Crystal  Space group  System  Theory  Result
tetragonal ScCu₂Si₂  #139  Cu 2p3/2 core-level photoemission  hybrid DFT (HSE06)  binding energy from the Fermi level 931.44 eV
BaAlGeF  P4/nmm  Al 2p core level, reference: aluminium, in space group 225  DFT (r2SCAN)  binding energy from the Fermi level 72.87 eV; binding energy shift 0.17 eV; initial state part of the shift 0.10 eV; screening part of the shift 0.07 eV